Computed values

ordered YNbGe0.5Si0.5 (space group P4mm, tetragonal) was studied in r²SCAN, where its mean Y Bader volume equals 17.4 Å3, its mean Nb Bader volume equals 17.8 Å3, its mean Ge Bader volume equals 28.1 Å3 and its mean Si Bader volume equals 27.7 Å3.